{"formula": "Mg2MnS6Sc2", "sg": "C2/m", "xc": "r²SCAN", "remark": "without LO-TO splitting", "highest-frequency Γ mode without LO–TO splitting [cm^-1]": 337}
{"formula": "AgBa2O4Sc", "sg": "P4/mmm", "xc": "r²SCAN", "remark": "without LO-TO splitting", "highest-frequency Γ mode without LO–TO splitting [cm^-1]": 609}
{"formula": "Cd3Hg2SeTe4", "sg": "R3m", "xc": "GGA-PBEsol", "remark": "without LO-TO splitting", "highest-frequency Γ mode without LO–TO splitting [cm^-1]": 163}
{"formula": "PScSe", "sg": "I4/mmm", "xc": "PET-OMat-S (machine-learned potential)", "remark": "without LO-TO splitting", "highest-frequency Γ mode without LO–TO splitting [cm^-1]": 258}
{"formula": "InV3O9", "sg": "C2/c", "xc": "r²SCAN", "remark": "without LO-TO splitting", "highest-frequency Γ mode without LO–TO splitting [cm^-1]": 1034}
{"formula": "zinc orthosilicate-III", "case": "+3% shear strain between [001] and [010]", "xc": "HSE", "remark": "without LO-TO splitting", "highest-frequency Γ mode without LO–TO splitting [cm^-1]": 1035}
{"formula": "C11b molybdenum digermanide", "xc": "WC", "remark": "without LO-TO splitting", "highest-frequency Γ mode without LO–TO splitting [cm^-1]": 273}
{"formula": "yttrium monoaluminate", "sg": "Imma", "case": "-3% uniaxial strain along [100]", "xc": "GGA-PBEsol", "remark": "without LO-TO splitting", "highest-frequency Γ mode without LO–TO splitting [cm^-1]": 786}
{"formula": "Ba4PN", "sg": "P2/m", "xc": "GGA-PBEsol", "remark": "without LO-TO splitting", "highest-frequency Γ mode without LO–TO splitting [cm^-1]": 270}
{"formula": "Hf3NiRu2", "sg": "P4/mmm", "xc": "PET-OMat-S (machine-learned potential)", "remark": "without LO-TO splitting", "highest-frequency Γ mode without LO–TO splitting [cm^-1]": 197}
{"formula": "CaF6Re", "sg": "R-3", "xc": "PET-OMat-S (machine-learned potential)", "remark": "without LO-TO splitting", "highest-frequency Γ mode without LO–TO splitting [cm^-1]": 637}
{"formula": "Cd2Hg2Se5Zn", "sg": "Imm2", "xc": "r²SCAN", "remark": "without LO-TO splitting", "highest-frequency Γ mode without LO–TO splitting [cm^-1]": 205}
{"formula": "Au2NbV", "sg": "P4/mmm", "case": "-1.5% biaxial strain in the (110) plane", "xc": "GGA-PBEsol", "remark": "without LO-TO splitting", "highest-frequency Γ mode without LO–TO splitting [cm^-1]": 224}
{"formula": "Ba2HfSSeTe2", "sg": "Immm", "xc": "PET-MAD-S 1.6 (machine-learned potential)", "remark": "without LO-TO splitting", "highest-frequency Γ mode without LO–TO splitting [cm^-1]": 285}
{"formula": "GaAsS4", "sg": "I-4", "case": "at 1.5 GPa", "xc": "GGA-PBEsol", "remark": "without LO-TO splitting", "highest-frequency Γ mode without LO–TO splitting [cm^-1]": 402}
{"formula": "TiTe3Se", "sg": "Ama2", "xc": "HSE", "remark": "without LO-TO splitting", "highest-frequency Γ mode without LO–TO splitting [cm^-1]": 284}
{"formula": "L12 PtNi3", "sg": "Pm-3m", "case": "+1.5% biaxial strain in the (001) plane", "xc": "GGA-PBEsol", "remark": "without LO-TO splitting", "highest-frequency Γ mode without LO–TO splitting [cm^-1]": 262}
{"formula": "Ag2STe", "sg": "Cmc21", "xc": "r²SCAN", "remark": "without LO-TO splitting", "highest-frequency Γ mode without LO–TO splitting [cm^-1]": 275}
{"formula": "C2GeSiTa4", "sg": "P-6m2", "xc": "GGA-PBEsol", "remark": "without LO-TO splitting", "highest-frequency Γ mode without LO–TO splitting [cm^-1]": 652}
{"formula": "orthorhombic Ag3Sn", "case": "+0.75% uniaxial strain along [010]", "xc": "GGA-PBEsol", "remark": "without LO-TO splitting", "highest-frequency Γ mode without LO–TO splitting [cm^-1]": 163}
{"formula": "RuSn2", "sg": "I4/mcm", "case": "+1.6% biaxial strain in the (100) plane", "xc": "HSE", "remark": "without LO-TO splitting", "highest-frequency Γ mode without LO–TO splitting [cm^-1]": 225}
{"formula": "AgInZnSiTe4", "sg": "I-4", "xc": "GGA-PBEsol", "remark": "without LO-TO splitting", "highest-frequency Γ mode without LO–TO splitting [cm^-1]": 222}
{"formula": "CaSiSr", "sg": "F-43m", "xc": "PET-OMat-S (machine-learned potential)", "remark": "without LO-TO splitting", "highest-frequency Γ mode without LO–TO splitting [cm^-1]": 196}
{"formula": "Ag5BiF8", "sg": "C2/m", "xc": "GGA-PBEsol", "remark": "without LO-TO splitting", "highest-frequency Γ mode without LO–TO splitting [cm^-1]": 398}
{"formula": "GaLaOS2", "sg": "Pbcm", "xc": "r²SCAN", "remark": "without LO-TO splitting", "highest-frequency Γ mode without LO–TO splitting [cm^-1]": 697}
{"formula": "ScZn5", "sg": "F-43m", "xc": "PET-OMat-S (machine-learned potential)", "remark": "without LO-TO splitting", "highest-frequency Γ mode without LO–TO splitting [cm^-1]": 270}
{"formula": "Ga3HgIr4", "sg": "P4/mmm", "xc": "PET-MAD-S 1.6 (machine-learned potential)", "remark": "without LO-TO splitting", "highest-frequency Γ mode without LO–TO splitting [cm^-1]": 233}
{"formula": "AgBa2CuF2Te2", "sg": "P-4m2", "xc": "GGA-PBEsol", "remark": "without LO-TO splitting", "highest-frequency Γ mode without LO–TO splitting [cm^-1]": 241}
{"formula": "LiIrBi2O6", "sg": "R3", "case": "-3.6% biaxial strain in the (11-20) plane", "xc": "r²SCAN", "remark": "without LO-TO splitting", "highest-frequency Γ mode without LO–TO splitting [cm^-1]": 652}
{"formula": "C10H16CdN6NiO2", "sg": "C2/c", "xc": "r²SCAN+rVV10", "remark": "without LO-TO splitting", "highest-frequency Γ mode without LO–TO splitting [cm^-1]": 3533}
{"formula": "CaGeN2", "sg": "Pca21", "xc": "r²SCAN", "remark": "without LO-TO splitting", "highest-frequency Γ mode without LO–TO splitting [cm^-1]": 799}
{"formula": "CaClI", "sg": "C2/m", "case": "at 1.5 GPa", "xc": "PBEsol+D3", "remark": "without LO-TO splitting", "highest-frequency Γ mode without LO–TO splitting [cm^-1]": 258}